We ran PET-OMAD-S (machine-learned potential) on AgGa3As2Te2 in P-4m2 and found that its lowest optical phonon frequency at Γ (imaginary shown as negative) is 33.37 1/cm, its average linear CTE at 300 K is 7.314 ppm/°C, its heat-capacity-weighted average of the mode Grüneisen parameters at 300 K is 0.782, its constant-pressure heat capacity at 300 K is 191.28 J/(mol K) and its entropy at 298.15 K is 315.52 J/(mol K).
As measured, InAsO4 (phase not stated) has a heat capacity of 119.32 J/(mol K) (298 K). We ran PET-OMAD-S (machine-learned potential) on indium arsenate (InAsO4) in I4_1/amd and found that its lowest optical phonon frequency at Γ (imaginary shown as negative) is 66.54 1/cm, its average linear CTE at 300 K is 5.552 ppm/°C, its heat-capacity-weighted average of the mode Grüneisen parameters at 300 K is 0.847, its constant-pressure heat capacity at 300 K is 113.34 J/(mol K) and its entropy at 298.15 K is 124.20 J/(mol K).